Computed values

We ran DFT (r2SCAN) on KOs(PO4)2 in No. 148 and found that its K-site Vzz is 2.58 ×10²¹ V/m², its asymmetry parameter η of the K EFG tensor is 0.01, its absolute value of eQV_zz/h at the potassium nucleus is 3.77 MHz, its highest NQR transition frequency for K is 1.88 MHz, its P-site Vzz is -5.90 ×10²¹ V/m² and its asymmetry parameter η of the P EFG tensor is 0.01.
When CaRh2Ge2 in P4/nmm is calculated with DFT (r2SCAN), the Ca-site Vzz is 0.69 ×10²¹ V/m², the asymmetry parameter η of the Ca EFG tensor is 0.00, the absolute value of eQV_zz/h at the calcium nucleus is 0.685 MHz and the highest NQR transition frequency for Ca is 0.147 MHz.
When SrAg2Al10 in No. 69 is calculated with DFT (r2SCAN), the Sr-site Vzz is -0.42 ×10²¹ V/m², the asymmetry parameter η of the Sr EFG tensor is 0.88, the absolute value of eQV_zz/h at the strontium nucleus is 3.08 MHz, the highest NQR transition frequency for Sr is 0.480 MHz, the Ag-site Vzz is -3.97 ×10²¹ V/m² and the asymmetry parameter η of the Ag EFG tensor is 0.53.
We ran DFT (r2SCAN) on ZrMnGe in No. 62 and found that its Zr-site Vzz is 2.02 ×10²¹ V/m², its asymmetry parameter η of the Zr EFG tensor is 0.68, its absolute value of eQV_zz/h at the zirconium nucleus is 8.61 MHz, its highest NQR transition frequency for Zr is 2.40 MHz, its Mn-site Vzz is 1.42 ×10²¹ V/m² and its asymmetry parameter η of the Mn EFG tensor is 0.65.
We ran DFT (r2SCAN) on CaLaPt2Si2 in No. 164 and found that its Ca-site Vzz is -1.47 ×10²¹ V/m², its asymmetry parameter η of the Ca EFG tensor is 0.00, its absolute value of eQV_zz/h at the calcium nucleus is 1.45 MHz, its highest NQR transition frequency for Ca is 0.311 MHz, its La-site Vzz is -9.90 ×10²¹ V/m² and its asymmetry parameter η of the La EFG tensor is 0.00.
We ran DFT (r2SCAN) on Ca4Ag3Si in No. 166 and found that its Si-site Vzz is 0.00 ×10²¹ V/m².
We ran DFT (r2SCAN) on LaMg9Zn3 in C2/m and found that its La-site Vzz is -2.47 ×10²¹ V/m², its asymmetry parameter η of the La EFG tensor is 0.05, its absolute value of eQV_zz/h at the lanthanum nucleus is 12.3 MHz and its highest NQR transition frequency for La is 2.64 MHz.
When TaNi14Cu in P4/mmm is calculated with DFT (r2SCAN), the Ta-site Vzz is -6.00 ×10²¹ V/m², the asymmetry parameter η of the Ta EFG tensor is 0.00, the absolute value of eQV_zz/h at the tantalum nucleus is 460 MHz, the highest NQR transition frequency for Ta is 98.5 MHz, the Cu-site Vzz is 0.12 ×10²¹ V/m² and the asymmetry parameter η of the Cu EFG tensor is 0.00.
We ran r2SCAN+U on BaLa7Mn8O24 in No. 221 and found that its Ba-site Vzz is 0.00 ×10²¹ V/m², its Mn-site Vzz is 0.42 ×10²¹ V/m², its asymmetry parameter η of the Mn EFG tensor is 0.00, its absolute value of eQV_zz/h at the manganese nucleus is 3.37 MHz and its highest NQR transition frequency for Mn is 1.01 MHz.
We ran DFT (r2SCAN) on MgZr3 in No. 139 and found that its Mg-site Vzz is 0.35 ×10²¹ V/m², its asymmetry parameter η of the Mg EFG tensor is 0.00, its absolute value of eQV_zz/h at the magnesium nucleus is 1.67 MHz and its highest NQR transition frequency for Mg is 0.500 MHz.
When BaU2B2O10 in No. 12 is calculated with DFT (r2SCAN), the Ba-site Vzz is 5.17 ×10²¹ V/m², the asymmetry parameter η of the Ba EFG tensor is 0.04, the absolute value of eQV_zz/h at the barium nucleus is 29.5 MHz and the highest NQR transition frequency for Ba is 14.7 MHz.
When PbSO3 (lead sulfite) in No. 11 is calculated with DFT (r2SCAN), the Pb-site Vzz is 4.88 ×10²¹ V/m², the asymmetry parameter η of the Pb EFG tensor is 0.49, the S-site Vzz is -20.2 ×10²¹ V/m², the asymmetry parameter η of the S EFG tensor is 0.04, the absolute value of eQV_zz/h at the sulfur nucleus is 34.0 MHz and the highest NQR transition frequency for S is 17.0 MHz.
We ran r2SCAN+rVV10 on Cs3AuS2 in R-3c and found that its Cs-site Vzz is -5.62 ×10²¹ V/m², its asymmetry parameter η of the Cs EFG tensor is 0.85, its absolute value of eQV_zz/h at the cesium nucleus is 0.466 MHz, its highest NQR transition frequency for Cs is 0.092 MHz, its S-site Vzz is 10.3 ×10²¹ V/m² and its asymmetry parameter η of the S EFG tensor is 0.00.
When SrRhAtO6 in P312 is calculated with DFT (r2SCAN), the At-site Vzz is 17.3 ×10²¹ V/m², the asymmetry parameter η of the At EFG tensor is 0.00, the O-site Vzz is -11.8 ×10²¹ V/m², the asymmetry parameter η of the O EFG tensor is 0.80, the absolute value of eQV_zz/h at the oxygen nucleus is 7.32 MHz and the highest NQR transition frequency for O is 2.00 MHz.
We ran r2SCAN+rVV10 on Ba2CdSbP in P21/m and found that its P-site Vzz is 5.16 ×10²¹ V/m² and its asymmetry parameter η of the P EFG tensor is 0.51.
We ran r2SCAN+rVV10 on Ti3TaTe8 in R-3m and found that its Ti-site Vzz is -3.39 ×10²¹ V/m², its asymmetry parameter η of the Ti EFG tensor is 0.21, its absolute value of eQV_zz/h at the titanium nucleus is 20.3 MHz, its highest NQR transition frequency for Ti is 4.32 MHz, its Ta-site Vzz is -16.9 ×10²¹ V/m² and its asymmetry parameter η of the Ta EFG tensor is 0.00.
We ran r2SCAN+rVV10 on SrSbTe2F in No. 129 and found that its Sr-site Vzz is 3.75 ×10²¹ V/m², its asymmetry parameter η of the Sr EFG tensor is 0.00, its absolute value of eQV_zz/h at the strontium nucleus is 27.7 MHz and its highest NQR transition frequency for Sr is 4.61 MHz.
When ZrIrIn in P-62m is calculated with DFT (r2SCAN), the Zr-site Vzz is -3.97 ×10²¹ V/m², the asymmetry parameter η of the Zr EFG tensor is 0.71, the absolute value of eQV_zz/h at the zirconium nucleus is 16.9 MHz, the highest NQR transition frequency for Zr is 4.69 MHz, the In-site Vzz is 10.1 ×10²¹ V/m² and the asymmetry parameter η of the In EFG tensor is 0.35.
We ran DFT (r2SCAN) on Pt3In in No. 139 and found that its In-site Vzz is -0.84 ×10²¹ V/m², its asymmetry parameter η of the In EFG tensor is 0.00, its absolute value of eQV_zz/h at the indium nucleus is 15.7 MHz and its highest NQR transition frequency for In is 2.61 MHz.
We ran DFT (r2SCAN) on CaCu5 in No. 191 and found that its Ca-site Vzz is 2.64 ×10²¹ V/m², its asymmetry parameter η of the Ca EFG tensor is 0.00, its absolute value of eQV_zz/h at the calcium nucleus is 2.60 MHz and its highest NQR transition frequency for Ca is 0.557 MHz.
When Ba2CuAgP2 in No. 187 is calculated with r2SCAN+rVV10, the Ba-site Vzz is -5.94 ×10²¹ V/m², the asymmetry parameter η of the Ba EFG tensor is 0.00, the absolute value of eQV_zz/h at the barium nucleus is 33.9 MHz, the highest NQR transition frequency for Ba is 17.0 MHz, the Cu-site Vzz is 10.8 ×10²¹ V/m² and the asymmetry parameter η of the Cu EFG tensor is 0.00.
We ran DFT (r2SCAN) on CrRhPd2 in No. 123 and found that its Cr-site Vzz is 0.30 ×10²¹ V/m², its asymmetry parameter η of the Cr EFG tensor is 0.00, its absolute value of eQV_zz/h at the chromium nucleus is 1.08 MHz, its highest NQR transition frequency for Cr is 0.542 MHz, its Rh-site Vzz is -0.73 ×10²¹ V/m² and its asymmetry parameter η of the Rh EFG tensor is 0.00.
We ran DFT (r2SCAN) on ScZr4Pd5 in No. 123 and found that its Sc-site Vzz is -0.16 ×10²¹ V/m², its asymmetry parameter η of the Sc EFG tensor is 0.00, its absolute value of eQV_zz/h at the scandium nucleus is 0.829 MHz and its highest NQR transition frequency for Sc is 0.178 MHz.
When VRh3Al2 in No. 123 is calculated with DFT (r2SCAN), the V-site Vzz is 1.01 ×10²¹ V/m², the asymmetry parameter η of the V EFG tensor is 0.01, the absolute value of eQV_zz/h at the vanadium nucleus is 1.27 MHz, the highest NQR transition frequency for V is 0.272 MHz, the Al-site Vzz is -0.27 ×10²¹ V/m² and the asymmetry parameter η of the Al EFG tensor is 0.06.
We ran r2SCAN+U on FeNb3(PO4)6 in No. 146 and found that its Fe-site Vzz is 0.47 ×10²¹ V/m² and its asymmetry parameter η of the Fe EFG tensor is 0.00.
When C10H12N2O3S in P-1 is calculated with r2SCAN+rVV10, the S-site Vzz is -21.1 ×10²¹ V/m², the asymmetry parameter η of the S EFG tensor is 0.92, the absolute value of eQV_zz/h at the sulfur nucleus is 35.5 MHz and the highest NQR transition frequency for S is 20.1 MHz.
We ran DFT (r2SCAN) on SnTcF6 in No. 148 and found that its Sn-site Vzz is -1.92 ×10²¹ V/m², its asymmetry parameter η of the Sn EFG tensor is 0.00, its Tc-site Vzz is -0.87 ×10²¹ V/m², its asymmetry parameter η of the Tc EFG tensor is 0.00, its absolute value of eQV_zz/h at the technetium nucleus is 2.70 MHz and its highest NQR transition frequency for Tc is 0.451 MHz.
When gamma-Ca2SiO4 in Pnma is calculated with DFT (r2SCAN), the Si-site Vzz is -1.52 ×10²¹ V/m² and the asymmetry parameter η of the Si EFG tensor is 0.69.
When Zr4Nb2C3Bi3 in No. 15 is calculated with DFT (r2SCAN), the Nb-site Vzz is 5.08 ×10²¹ V/m², the asymmetry parameter η of the Nb EFG tensor is 0.12, the absolute value of eQV_zz/h at the niobium nucleus is 39.3 MHz and the highest NQR transition frequency for Nb is 6.54 MHz.
When Ba2CdO2Br2 in C2/m is calculated with r2SCAN+rVV10, the Ba-site Vzz is 11.2 ×10²¹ V/m², the asymmetry parameter η of the Ba EFG tensor is 0.54, the absolute value of eQV_zz/h at the barium nucleus is 63.7 MHz, the highest NQR transition frequency for Ba is 33.3 MHz, the Cd-site Vzz is -34.8 ×10²¹ V/m² and the asymmetry parameter η of the Cd EFG tensor is 0.06.
We ran DFT (r2SCAN) on Ti3MoPd in No. 63 and found that its Mo-site Vzz is -2.01 ×10²¹ V/m², its asymmetry parameter η of the Mo EFG tensor is 0.45, its absolute value of eQV_zz/h at the molybdenum nucleus is 1.07 MHz, its highest NQR transition frequency for Mo is 0.310 MHz, its Pd-site Vzz is 2.75 ×10²¹ V/m² and its asymmetry parameter η of the Pd EFG tensor is 0.22.
We ran r2SCAN+U+rVV10 on KSnVCl6 in No. 149 and found that its K-site Vzz is -0.30 ×10²¹ V/m², its asymmetry parameter η of the K EFG tensor is 0.00, its absolute value of eQV_zz/h at the potassium nucleus is 0.433 MHz, its highest NQR transition frequency for K is 0.216 MHz, its Sn-site Vzz is 3.62 ×10²¹ V/m² and its asymmetry parameter η of the Sn EFG tensor is 0.00.